Computed values

According to r²SCAN, Ba2Ga2Zn (Immm, no. 71) (remark: metallic, and in good metals electrons carry most of the heat) has a bulk-to-shear modulus ratio of 2.65, a longitudinal wave speed cL of 3.03 km/s, a transverse acoustic velocity of 1.52 km/s, an average elastic wave velocity vm of 1.70 km/s, a characteristic Debye temperature Θ of 162 K and a theoretical minimum κL of 0.35 W/mK.
According to r²SCAN, Au4Ca4Sr3 (Immm, no. 71) has a C44 of 11.3 GPa, a C55 of 13.2 GPa and a C66 of 19.7 GPa.
At the r²SCAN level, GaMnSn (I4/mmm, no. 139) shows a vibrational Helmholtz free energy at 50 K of 24 meV atom⁻¹, a vibrational Helmholtz free energy at 100 K of 20 meV atom⁻¹, a vibrational Helmholtz free energy at 200 K of -3 meV atom⁻¹, a vibrational Helmholtz free energy at 298 K of -38 meV atom⁻¹, a vibrational Helmholtz free energy at 600 K of -186 meV atom⁻¹ and a vibrational Helmholtz free energy at 1000 K of -443 meV atom⁻¹.
According to PBEsol+DMFT, AsPdSc (F-43m, no. 216) (lattice fixed to that of ScPdSb) has a maximum dynamically screened moment of a d shell in the paramagnetic state of 0.003 μ_B and a largest instantaneous d-shell moment m_inst of 0.757 μ_B.
At the r²SCAN level, KRhSe2 (R-3m) shows a volume of 22.9 A^3/atom.
At the r²SCAN level, Ca2MgSr (P4mm, no. 99) shows an elastic shear modulus of 10 GPa and a Young modulus of 26 GPa.
At the r2SCAN with HSE06 band edges level, Cl replacing S (Cl_S) in paracostibite (cobalt sulfoantimonide) (defect formation energy minimized over growth conditions) (remark: further charges may be stable) shows an E_f(q = +1, EF = E_VBM) of 1.03 eV and an E_f(q = 0, EF = E_VBM) of 2.01 eV.
According to r2SCAN with HSE06 band edges, Zr3Mg/SiO2 (remark: a learned potential made the glass; doubtful) has a Schottky barrier to the valence band of 5.835 eV.
At the r2SCAN+U level, YCrO3 (Pnma) shows a Λ50 (r2SCAN+U phonon BTE, 600 K) of 26.7 nm and a Γ_4ph/Γ_total of heat-carrying phonons at 600 K (r2SCAN+U, BTE) of 10.7 %.
At the r²SCAN level, ErGaRh (Pnma, no. 62) shows a number of electrons in occupied 4p states per Ga atom of 2.1 and a barycentre of the filled part of the Ga 4p band referenced to the Fermi energy of -2.87 eV.
At the r²SCAN level, BaLa2Pt9 (R-3m, no. 166) shows a zz component of the Ba electric-field-gradient tensor in its principal axis system of 17.8 ×10²¹ V/m², an asymmetry parameter η of the Ba EFG tensor of 0.00, a magnitude of e²qQ/h at the Ba site of 102 MHz, a position of the highest-frequency peak in the barium NQR spectrum of 50.9 MHz, a zz component of the La electric-field-gradient tensor in its principal axis system of 3.24 ×10²¹ V/m² and an asymmetry parameter η of the La EFG tensor of 0.00.
At the PET-OMat-S (machine-learned potential) level, Ag2PdY3 (P4/mmm, no. 123) shows an elastic stiffness c44 of 29.49 GPa, a Poisson's ratio (Voigt–Reuss–Hill average) of 0.367, a speed of sound (longitudinal, polycrystalline) of 3.700 km/s, a transverse elastic wave velocity in the polycrystal of 1.698 km/s and a θD^el of 199.3 K.
At the r²SCAN level, In2Mn (P4/mmm, no. 123) shows a min. optical phonon freq. at Γ (imag. as negative) of 67.58 cm⁻¹.
According to r²SCAN, FePdPt (C2/c, no. 15) has a zz component of the Fe electric-field-gradient tensor in its principal axis system of -1.00 ×10²¹ V/m², an asymmetry parameter η of the Fe EFG tensor of 0.99, a zz component of the Pd electric-field-gradient tensor in its principal axis system of 2.34 ×10²¹ V/m², an asymmetry parameter η of the Pd EFG tensor of 0.29, a magnitude of e²qQ/h at the Pd site of 37.4 MHz and a position of the highest-frequency peak in the palladium NQR spectrum of 11.0 MHz.
According to r2SCAN + spin-orbit coupling, holes in In2AlF9 (P321) has a max. power factor/τ (T = 300 K) of 28 ×10¹⁰ W/(m K² s), a max. power factor/τ (T = 600 K) of 31 ×10¹⁰ W/(m K² s) and a max. power factor/τ (T = 900 K) of 30 ×10¹⁰ W/(m K² s).
At the r²SCAN level, CsO8S2Tl (P-3, no. 147) shows a zz component of the S electric-field-gradient tensor in its principal axis system of -2.64 ×10²¹ V/m², an asymmetry parameter η of the S EFG tensor of 0.00, a magnitude of e²qQ/h at the S site of 4.43 MHz and a position of the highest-frequency peak in the sulfur NQR spectrum of 2.21 MHz.